DFT results

crystal  space group  case  functional  electronic specific heat coefficient [mJ/(mol K²)]
MgNi2Te3  P6322  -0.8% biaxial strain in the (0001) plane  PBEsol+DMFT  11.838